hafnium monosilicide in P6_3/mmc, #194; MACE-MPA-0 (machine-learned potential); unit cell volume (Z = 2) 93.68 Å³